First-principles data

Na2PtSe2 [No. 36], uniaxial strain ∥ [010]: +2.4%; r²SCAN; lowest optical-branch frequency at the BZ center (negative for an imaginary mode) 21.17 cm^-1
BaO2 [Cmcm]; r²SCAN; lowest optical-branch frequency at the BZ center (negative for an imaginary mode) 92.21 cm^-1
ReO3-type F3Ti; optB88-vdW; lowest optical-branch frequency at the BZ center (negative for an imaginary mode) 178.0 cm^-1
Cu3O [No. 182], fixed Cu3N cell; r²SCAN; lowest optical-branch frequency at the BZ center (negative for an imaginary mode) 71.95 cm^-1
Hg3Se2Te [No. 156]; r²SCAN; lowest optical-branch frequency at the BZ center (negative for an imaginary mode) 16.75 cm^-1
AgTeTl [No. 129]; MACE-MPA-0 (machine-learned potential); lowest optical-branch frequency at the BZ center (negative for an imaginary mode) 20.89 cm^-1
CFe2Si2Y2 [No. 12], P = 6 GPa; PET-OMat-S (machine-learned potential); lowest optical-branch frequency at the BZ center (negative for an imaginary mode) 160.1 cm^-1
C4Fe3Mn [No. 25]; r²SCAN; lowest optical-branch frequency at the BZ center (negative for an imaginary mode) -389.8 cm^-1